{"formula": "AlCaTeO6", "sg": "P-31c, trigonal", "xc": "r2SCAN", "Fermi-level density of states g(E_F) in the presence of SOC [per eV per atom]": 0.54}